DFT results

FeTi3Sn2(PO4)6 (space group P1) by r2SCAN+U => unit cell volume (36 atoms) 472.3 Å³, volume per atom 13.12 Å³
HfMoO5 (space group I4mm) by CHGNet 0.3.0 (machine-learned potential) => unit cell volume 271.9 Å³, number of formula units Z 2
W₂AlGaS₈ (space group Cm) by DFT (LDA) => unit cell volume 415.8 Å³, number of formula units Z 2, volume per atom 17.33 Å³
Ti₃NbC₄ (space group P4̄3m) by DFT (LDA) => unit cell volume 102.3 Å³, number of formula units Z 1
FeCl2F6 (space group R-3) by rev-vdW-DF2 => unit cell volume (hexagonal axes, 27 atoms) 402.8 Å³
InAl₅N₆ (space group P3m1) by DFT (r2SCAN) => unit cell volume 134.4 Å³, number of formula units Z 1
RuCoPdSi₆ (space group I4mm) by MACE-MPA-0 (machine-learned potential) => unit cell volume 263.6 Å³, number of atoms in the cell 18, volume per atom 14.64 Å³
In₃Au₂Co₂Sb₃ (space group P3m1) by hybrid DFT (HSE06) => unit cell volume 208.0 Å³, number of formula units Z 1
Cd₂GeAs₄ (space group Pnma) by DFT (r2SCAN) => unit cell volume (Z = 4) 693.6 Å³
HfZr₄Ag (space group P4/mmm) by DFT (r2SCAN) => unit cell volume (Z = 1) 132.4 Å³
CdS (cadmium sulfide) (space group Cm) by MACE-MPA-0+D3(BJ) (machine-learned potential) => unit cell volume 607.8 Å³, number of atoms in the cell 24
Ba₂Zn₃P₂O₂ (space group I4/mmm) by r2SCAN+rVV10 => unit cell volume (18 atoms) 326.2 Å³, volume per atom 18.12 Å³
Ga₂Al₃P₅ (space group I4̄m2) by DFT (PBEsol) => unit cell volume 406.6 Å³, number of formula units Z 2
CdAu₅P (space group P4/mmm) by OFR2 => unit cell volume 125.1 Å³, number of atoms in the cell 7, volume per atom 17.88 Å³
Y₂ScPd₉ (space group P4/mmm) by DFT (r2SCAN) => unit cell volume 200.2 Å³, number of atoms in the cell 12
YTiFe₄ (space group F4̄3m) by DFT (r2SCAN) => unit cell volume (Z = 4) 361.7 Å³